Simulation summary

MgTiRh4Zn2 in I-4m2; WC; calculated E_gap 0.00 eV
Cs2H2FCl3 in Fmm2; ωB97X; calculated E_gap 10.45 eV
SbAtBr2 in C2/m; HSE06 hybrid DFT; calculated E_gap 2.20 eV
Mn2CaC2 in Fddd; TM; calculated E_gap 0.00 eV
Mo2S3 (molybdenum sesquisulfide) in Fmm2; HSE06 hybrid DFT; calculated E_gap 0.00 eV
CaGeTe2 in Pm; HSE06 hybrid DFT; calculated E_gap 1.34 eV
Bi2GeSe4 in R-3m; GW (G₀W₀@r2SCAN); calculated E_gap 0.86 eV
MgMn2NAs in Cmcm; WC; calculated E_gap 0.00 eV
Al6Te7Se in Pm; r2SCAN+D3(BJ); calculated E_gap 0.00 eV
(110)-oriented Au2Zr surface in I4/mmm, 10.0 Å film; GGA-PBEsol; calculated E_gap 0.00 eV
CrI2F2 in Cmmm; HSE06 hybrid DFT; calculated E_gap 0.00 eV
Al3Fe4Si in P4/mmm; GGA-PBEsol; calculated E_gap 0.00 eV